La2PtH4O2 (space group Fmmm) was studied in DFT (r2SCAN), where its total magnetic moment per atom equals 0.00 μB/atom.
Within DFT (r2SCAN), FeZn3 (space group I4/mmm) is found to have a total magnetic moment per atom of 0.00 μB/atom.
Within DFT (r2SCAN), BaK2OTe (space group Cmcm, no. 63) is found to have a total magnetic moment per atom of 0.00 μB/atom.
Within r2SCAN+rVV10, Co2KS4Sc (space group P-3m1, no. 164) is found to have a total magnetic moment per atom of 0.00 μB/atom.
Within r2SCAN+rVV10, Ge3LiSbTe5 (space group R3m, no. 160) is found to have a total magnetic moment per atom of 0.00 μB/atom.
Na4O7P2 (space group P1, no. 1) was studied in DFT (r2SCAN), where its total magnetic moment per atom equals 0.00 μB/atom.
Within vdW-DF3-opt2, Nb5Sb4 (space group I4/m, no. 87) is found to have a total magnetic moment per atom of 0.00 μB/atom.
Br5Cl3TaTl (space group P-1, no. 2) was studied in r2SCAN+rVV10, where its total magnetic moment per atom equals 0.00 μB/atom.
AsCr2O6Sb (space group P-3, no. 147) was studied in DFT (r2SCAN), where its total magnetic moment per atom equals 0.00 μB/atom.
ordered Rb0.5Na0.5VO3 (space group C2/c, no. 15) was studied in r2SCAN+rVV10, where its total magnetic moment per atom equals 0.00 μB/atom.
Within DFT-PBE, CsNb3Sb5 (space group P6/mmm, no. 191) is found to have a total magnetic moment per atom of 0.00 μB/atom.
Be2P2Zn (space group P-3m1, no. 164) was studied in DFT (r2SCAN), where its total magnetic moment per atom equals 0.00 μB/atom.
Within r2SCAN+rVV10, BrF4GaRb2 (space group P4/mmm, no. 123) is found to have a total magnetic moment per atom of 0.00 μB/atom.
LiLu2NbO6 (space group P21, no. 4) was studied in hybrid DFT (HSE06), where its total magnetic moment per atom equals 0.00 μB/atom.
Within DFT (r2SCAN), BeMo3Sn2Ta3 (space group P-62m, no. 189) is found to have a total magnetic moment per atom of 0.00 μB/atom.
Within DFT (r2SCAN), full-Heusler AlAu2Sc is found to have a total magnetic moment per atom of 0.00 μB/atom.
Within DFT (r2SCAN), KIr2B2 (space group I4/mmm) is found to have a total magnetic moment per atom of 0.00 μB/atom.
Within r2SCAN+rVV10, PbBi2Po4 (space group R-3m) is found to have a total magnetic moment per atom of 0.00 μB/atom.
Within r2SCAN+rVV10, As2KLiMg (space group I-4m2, no. 119) is found to have a total magnetic moment per atom of 0.00 μB/atom.
LiN2V (space group I-42d, no. 122) was studied in hybrid DFT (HSE06), where its total magnetic moment per atom equals 0.00 μB/atom.
Within DFT (r2SCAN), Nb6O26Si4Sr3 (space group P31m, no. 157) is found to have a total magnetic moment per atom of 0.00 μB/atom.
Ni16Sc6Si7 G-phase was studied in DFT-PBE, where its total magnetic moment per atom equals 0.00 μB/atom.
Ga3HgIn (space group I4mm, no. 107) was studied in DFT (r2SCAN), where its total magnetic moment per atom equals 0.00 μB/atom.
Within DFT (r2SCAN), La3Sc (space group Pm-3m) is found to have a total magnetic moment per atom of 0.00 μB/atom.